DFT results

| Compound | Symmetry | Case | Method | Result | expt. |
|---|---|---|---|---|---|
| N-phase sodium niobate | - | - | DFT-r2SCAN | crystal density 4.55 g/cc; energy above the convex hull of competing phases -51 meV per atom; energy of cohesion 5.95 eV atom⁻¹ | NaNbO3 (orthorhombic, Pbcm): density 4.55 g/cm³ |
| Na3ScB2O6 | P-3 | - | r2SCAN, of the electrons alone, at long wavelengths | index of refraction 1.661; birefringence δ 0.113 | - |
| SrYPd6 | Fm-3m | - | DFT-r2SCAN | volume 17.8 Å^3/atom | - |
| NbTi2CN2 | I4mm | - | DFT-r2SCAN | volume 10.2 Å^3/atom | - |
| ordered Mg0.25Zn0.75S | P-43m | - | PET-MAD-S 1.6 (machine-learned potential) | ΔE_mix vs. F-43m ZnS and F-43m MgS 11.94 meV per atom | - |
| rock-salt silver chloride | Fm-3m | -1% (001) biaxial strain | DFT (LDA) | static k value 11.4 | unstrained AgCl (Fm-3m): static permittivity 11.15 (298 K) |
| AuPS4 | C2/m | - | DFT-r2SCAN | crystal density 3.15 g/cc; energy above the convex hull of competing phases 13 meV per atom; energy of cohesion 3.31 eV atom⁻¹ | - |
| B2 cesium bromide | - | - | DFT-r2SCAN | bulk modulus K 16 GPa | bulk modulus 16 GPa (cubic, 293 K, polycrystalline average calculated from single-crystal elastic data) |